DFT-r2SCAN run on NaInGe2O6 (C2/c) finished: isochoric specific heat capacity (298 K) = 0.494 kJ/(kg K)
r2SCAN+rVV10 run on InAl3Sb4 (P-43m) finished: isochoric specific heat capacity (298 K) = 0.270 kJ/(kg K)
r2SCAN+U run on NiPdV2O8 (P-3m1) finished: isochoric specific heat capacity (298 K) = 0.553 kJ/(kg K)
r2SCAN+rVV10 run on SrLaAuTe3 (Pnma) finished: isochoric specific heat capacity (298 K) = 0.182 kJ/(kg K)
DFT-r2SCAN run on KSb4F13 (I-4) finished: isochoric specific heat capacity (298 K) = 0.507 kJ/(kg K)
DFT-r2SCAN run on K3VO3S (P21/m) finished: isochoric specific heat capacity (298 K) = 0.676 kJ/(kg K)
r2SCAN+U run on SrMg14FeO16 (Pmmm) finished: isochoric specific heat capacity (298 K) = 0.833 kJ/(kg K)
r2SCAN+rVV10 run on ScOI (C2/m) finished: isochoric specific heat capacity (298 K) = 0.336 kJ/(kg K)
DFT-r2SCAN run on GdScS3 (Pnma) finished: isochoric specific heat capacity (298 K) = 0.382 kJ/(kg K)
DFT-r2SCAN run on Li2CdZrF8 (I-4) finished: isochoric specific heat capacity (298 K) = 0.670 kJ/(kg K)
r2SCAN+U run on Ba2CaCuMn2F14 (C2/c) finished: isochoric specific heat capacity (298 K) = 0.569 kJ/(kg K)
DFT-r2SCAN run on Sr2CaAl2P4 (C2/m) finished: isochoric specific heat capacity (298 K) = 0.514 kJ/(kg K)
DFT-r2SCAN run on Rb2RhF6 (P-3m1) finished: isochoric specific heat capacity (298 K) = 0.505 kJ/(kg K)
r2SCAN+U run on erbium cobaltite perovskite finished: isochoric specific heat capacity (298 K) = 0.337 kJ/(kg K)
r2SCAN+U+rVV10 run on WBrCl3 (P-1) finished: isochoric specific heat capacity (298 K) = 0.314 kJ/(kg K)
DFT-r2SCAN run on Ag3Mg2SbO6 (P3_112) finished: isochoric specific heat capacity (298 K) = 0.396 kJ/(kg K)